First-principles data

ullmannite-type BiIrSe(210) surface, half a layer of Ir termination above Bi2Se2, from the bulk band edges; r2SCAN meta-GGA; surface ionisation energy 4.83 eV
Cu2Hg3Ga2S2Cl6(001) surface [P-1]; r2SCAN meta-GGA; surface ionisation energy 5.91 eV
KAuBr3(100) surface [C2/m], 5.4-Å-thick slab; optB88-vdW; surface ionisation energy 5.52 eV